| compound | symmetry | functional | colour CIELAB (L*) | colour CIELAB (a*) | colour CIELAB (b*) | colour CIELAB (C*) |
|---|---|---|---|---|---|---|
| AuNi4La2P3 | P-4m2 | r²SCAN | 74 | -1 | 1 | 1 |
| MgNiSn4 | I4/mcm | r²SCAN | 86 | 0.00 | -1 | 1 |
| Ga2Au5Sr2 | P4/mmm | r²SCAN | 79 | 9 | -2 | 9 |
| Ba2Ag4Au3In | P-4m2 | r²SCAN | 82 | 2 | 10 | 10 |
| AlZr5 | Cm | r²SCAN | 80 | 1 | 1 | 2 |
| AlMoNb14 | P4/mmm | r²SCAN | 81 | 5 | 3 | 5 |
| SnAu5Sr6 | Immm | r²SCAN | 78 | 4 | 33 | 33 |
| PtIrMoNb | Pmmm | r²SCAN | 82 | 0.00 | -1 | 1 |
| Sn6InNi4 | I-42m | r²SCAN | 79 | 2 | 0.00 | 2 |
| In2SbAs | P-4m2 | r2SCAN+rVV10 | 68 | 1 | 1 | 2 |
| PdTiHf | P4/mmm | r²SCAN | 82 | 3 | -1 | 3 |
| AuPd2RhMg4 | R-3m | r²SCAN | 83 | 1 | 8 | 8 |
| Ag2BaAsSe4 | I222 | r2SCAN+rVV10 | 62 | 0.00 | 9 | 9 |
| RuYP | P-62m | r²SCAN | 73 | 2 | 1 | 2 |
| BiAu2BaSb | P4/nmm | r2SCAN+rVV10 | 76 | 0.00 | 0.00 | 0.00 |
| Sr2In3Ge2 | C2/m | r²SCAN | 83 | -2 | 0.00 | 2 |